crystal; symmetry; functional; result
Fe₂Se₃; R3̄c; PET-OMat-S (machine-learned potential); "cell volume V (hexagonal axes) 488.2 Å³; number of atoms in the cell 30; volume per atom 16.27 Å³"
Ge₅C₃; P4̄3m; BLYP; "unit cell volume 126.9 Å³; number of atoms in the cell 8"